Calculated properties

compound & space group & method & result \\
\hline
Zr3C2 & R3m & DFT-LDA & volume of the conventional unit cell (hexagonal axes, Z = 3) 225.6 Å³; volume per atom 15.04 Å³ \\
aluminum niobium carbide AlNbC2 & No. 123 & DFT (PBEsol) & volume of the conventional unit cell (4 atoms) 41.57 Å³ \\
gamma-germanium(IV) nitride & No. 227 & PW91 & volume of the conventional unit cell 584.0 Å³; number of formula units Z 8 \\
InC3Te & No. 166 & rev-vdW-DF2 & volume of the conventional unit cell (hexagonal axes, 30 atoms) 609.3 Å³ \\